Formula; Space group; Theory; Remark; B/G; Longitudinal elastic wave velocity (v_l) [km s⁻¹]; Transverse acoustic velocity [km s⁻¹]; Average speed of sound [km s⁻¹]; Debye temperature [K]; Minimum lattice thermal conductivity κ_min [W/mK]
MoRh6Pt; P4/mmm; DFT (r2SCAN); metallic, and in good metals electrons carry most of the heat; 1.90; 6.00; 3.33; 3.71; 458; 1.2
Nb2W3Mo4; P-3m1; DFT (r2SCAN); metallic, and in good metals electrons carry most of the heat; 2.21; 5.78; 3.07; 3.43; 404; 1.0